Calculations on NaYMgCl₆ [P-31c] with r2SCAN+rVV10 yield a mn* parallel to the (001) plane of 2.0 m₀ and an electron mass parallel to the c-axis of 23 m₀.
With DFT-r2SCAN, we obtain for Na₅CuAs₂ [P6₃/mmc] a mn* parallel to the (001) plane of 0.24 m₀ and an electron mass parallel to the c-axis of 0.17 m₀.
With r2SCAN+U, we obtain for double perovskite La₂NiMnO₆ [P2₁/c] an effective mass of electrons along the crystallographic b axis of 1.1 m₀, an effective mass of electrons at an angle of 6° to the crystallographic a axis of 1.3 m₀ and an electron effective mass at 6° from c* of 1.6 m₀.
Calculations on Tb₅O₄(SeO₃)₂Cl₃ [C2/m] with DFT-r2SCAN yield an effective mass of electrons along the crystallographic b axis of 0.92 m₀, an electron m* at 2° relative to the c axis of 1.7 m₀ and an electron effective mass at 2° from the normal to the bc plane of 20 m₀.
Calculations on Na₂Ag₂HgCl₆ [C2/m] with r2SCAN+rVV10 yield a me* at 6° from [101] of 0.46 m₀, a me* at 7° from [10−1] of 0.58 m₀ and an effective mass of electrons along the crystallographic b axis of 0.59 m₀.
Calculations on NaGaH₃ [P2₁/c] with DFT-r2SCAN yield an effective mass of electrons at an angle of 7° to the crystallographic a axis of 0.52 m₀, an effective mass of electrons along the crystallographic b axis of 0.65 m₀ and an electron effective mass at 7° from c* of 4.8 m₀.
With DFT-r2SCAN, we obtain for BiWSbO₆ [C2] an effective mass of electrons along the crystallographic b axis of 0.73 m₀ and an electron mass parallel to the c-axis of 1.8 m₀.
Calculations on P₃BrCl₁₄ [I4/m] with r2SCAN+rVV10 yield a mn* parallel to the (001) plane of 2.2 m₀ and an electron mass parallel to the c-axis of 1.1 m₀.
Calculations on Mn₂Pd₃O₈ [C2/m] with r2SCAN+U yield a me* at 18° from [101] of 1.1 m₀, an effective mass of electrons along the crystallographic b axis of 1.9 m₀ and a me* at 19° from [10−1] of 1.9 m₀.
Calculations on SrFe(AsO₄)₂ [C2/m] with r2SCAN+U yield an effective mass of electrons along the crystallographic b axis of 8.5 m₀, an effective mass of electrons at an angle of 14° to the crystallographic a axis of 13 m₀ and an electron effective mass at 14° from c* of 25 m₀.
With r2SCAN+rVV10, we obtain for Na₂ZnGe₂Se₆ [I4/mcm] a mn* parallel to the (001) plane of 0.46 m₀ and an electron mass parallel to the c-axis of 0.45 m₀.
With r2SCAN+rVV10, we obtain for Tl₃DyBi₂S₆ [C2/m] a me* at 7° from [10−1] of 0.21 m₀, an effective mass of electrons along the crystallographic b axis of 0.35 m₀ and a me* at 13° from [101] of 0.36 m₀.
With r2SCAN+U+rVV10, we obtain for C₅H₁₂MnN₂O₉ [P-1] a conduction-band effective mass 25° off the ac-plane normal of 5.0 m₀, an effective mass of electrons at an angle of 9° to the crystallographic a axis of 8.0 m₀ and an electron effective mass at 7° from c* of 27 m₀.
Calculations on BaSr(CN₂)Cl₂ [Cm] with DFT-r2SCAN yield an effective mass of electrons along the crystallographic b axis of 0.44 m₀, an effective electron mass m*e (∥ [101]) of 0.52 m₀ and a me* at 16° from [10−1] of 0.60 m₀.
Calculations on Ba₂OS [Pnma] with r2SCAN+rVV10 yield an effective mass of electrons along the crystallographic b axis of 0.43 m₀, an electron effective mass along a of 0.66 m₀ and an electron mass parallel to the c-axis of 0.72 m₀.
With DFT-r2SCAN, we obtain for NaLi4TaO5 [C2/m] an effective mass of electrons along the crystallographic b axis of 0.53 m₀, a me* at 26° from [101] of 1.6 m₀ and a me* at 2° from [10−1] of 19 m₀.